PBEsol gives magnesium indium selenide (I$\bar{4}$) a lowest optical phonon frequency at Γ (imaginary shown as negative) of 63.48 cm^-1, a lattice thermal conductivity at room temperature, averaged over x, y and z of 3.347 W m-1 K-1, a lattice thermal conductivity κ$_{⊥}$ (normal to c) at room temperature of 2.910 W m-1 K-1, a κ$_{L}$,c(300 K) of 4.221 W m-1 K-1 and an average lattice thermal conductivity of the isotopically pure crystal at room temperature of 3.395 W m-1 K-1.